DFT results

At the PBEsol+U+D3(BJ)-ATM level, Zn6ZrO8 in Fm-3m shows a unit cell volume of 631.4 Å³ and a number of formula units Z of 4.
At the HSE06 hybrid DFT level, In₂GaAsPSb in Cm, #8 shows a unit cell volume of 330.2 Å³ and a number of formula units Z of 2.
According to r²SCAN+rVV10, LuAuSe₂ in P2/c, #13 has a unit cell volume of 198.9 Å³ and a number of formula units Z of 2.
At the DFT-LDA level, demicheleite-(Cl) (BiSCl) in Pnma shows a unit cell volume of 283.6 Å³, a number of formula units Z of 4 and a volume per atom of 23.63 Å³.
According to r2SCAN meta-GGA, ScNb₃Al₁₂ in P4mm, #99 has a unit cell volume (Z = 1) of 257.3 Å³.
According to MACE-MPA-0 (machine-learned potential), Fe2PtB3 in Cmcm (remark: not the ground state; doubtful: it relaxed to a cell whose proportions differ from the given one's by over 8%) has a unit cell volume (24 atoms) of 217.0 Å³.
At the PET-OMAD-S (machine-learned potential) level, Si2GeSn in Pmm2 shows a unit cell volume of 190.5 Å³, a number of formula units Z of 2 and a volume per atom of 23.81 Å³.
At the PET-MAD-S 1.6 (machine-learned potential) level, ordered MgP₀.₅As₁.₅ in Cmc2₁, #36 shows a unit cell volume of 581.5 Å³ and a number of atoms in the cell of 24.
At the r²SCAN+D3(BJ) level, TiSSe in P3̄m1, #164 shows a unit cell volume (6 atoms) of 122.1 Å³.
According to OFR2, ScZr₃O in Pm3̄m, #221 has a unit cell volume of 92.63 Å³, a number of atoms in the cell of 5 and a volume per atom of 18.53 Å³.
At the r2SCAN meta-GGA level, Fe₃RuCu₂Al₆ in I4mm, #107 shows a unit cell volume of 303.7 Å³ and a number of formula units Z of 2.
At the PBE+D3(BJ) level, In₃As₂Sb in Imm2, #44 shows a unit cell volume (Z = 2) of 371.1 Å³.
According to DFT (PBEsol), TaSiC₂ in P3m1, #156 has a unit cell volume (Z = 1) of 48.77 Å³.
At the DFT (PBEsol) level, KMnF₂Cl₂ in P4/mmm, #123 shows a unit cell volume (6 atoms) of 118.1 Å³.
At the r²SCAN+U level, KNiRhF6 in Imma shows a unit cell volume (36 atoms) of 537.5 Å³.
At the DFT (PBEsol) level, Co₂Pd₆Ni in Fmmm, #69 shows a unit cell volume of 478.8 Å³, a number of atoms in the cell of 36 and a volume per atom of 13.30 Å³.
At the r2SCAN meta-GGA level, CaLi₄Sb₂ in R3̄m, #166 shows a unit cell volume (hexagonal axes, 21 atoms) of 458.8 Å³ and a volume per atom of 21.85 Å³.
According to revPBE0, CuAuCdSnTe4 in I-4 has a unit cell volume of 517.2 Å³ and a number of formula units Z of 2.
At the r2SCAN meta-GGA level, YAuO₃ in Pbcm, #57 shows a unit cell volume of 267.4 Å³ and a number of formula units Z of 4.
At the r2SCAN meta-GGA level, K40Cu7PO16Se8 in Fmm2 shows a unit cell volume of 7808 Å³ and a number of formula units Z of 4.
According to SOGGA, NbCu2 in Immm has a unit cell volume (Z = 2) of 80.28 Å³.
At the DFT-LDA level, In4NPAs2 in P-42m shows a unit cell volume (Z = 1) of 187.0 Å³.
According to DFT (PBEsol), ScAg₂InO₄ in P3̄m1, #164 has a unit cell volume (8 atoms) of 112.5 Å³ and a volume per atom of 14.06 Å³.
At the MACE-MPA-0+D3(BJ) (machine-learned potential) level, Cs3SbBr6 in Fm-3m shows a unit cell volume (Z = 4) of 1853 Å³.
According to r²SCAN+D4, LuCo₃B₂ in P6/mmm, #191 has a unit cell volume (6 atoms) of 62.10 Å³.
At the HSE06 hybrid DFT level, BaCaZn₂Si₂ in P3̄m1, #164 shows a unit cell volume of 144.1 Å³ and a number of formula units Z of 1.
According to DFT (PBEsol), Au₄Ga₃Pb₃ in P3m1, #156 has a unit cell volume (Z = 1) of 226.3 Å³ and a volume per atom of 22.63 Å³.
According to optB86b-vdW, Mo₃In in Cmmm, #65 has a unit cell volume (8 atoms) of 134.6 Å³ and a volume per atom of 16.83 Å³.
At the PET-MAD-S 1.6 (machine-learned potential) level, Sr₂AlVO₆ in Fm3̄m, #225 shows a unit cell volume (Z = 4) of 437.2 Å³ and a volume per atom of 10.93 Å³.
According to HSE06 hybrid DFT, tristrontium tungstate in Fm3̄m, #225 has a unit cell volume of 611.2 Å³ and a number of atoms in the cell of 40.
At the r²SCAN+rVV10 level, RuIrSe4 in Pnma shows a unit cell volume of 457.9 Å³ and a number of atoms in the cell of 24.
At the MACE-MPA-0 (machine-learned potential) level, Fe₄Co₃Ni in I4/mmm, #139 shows a unit cell volume of 187.0 Å³ and a number of formula units Z of 2.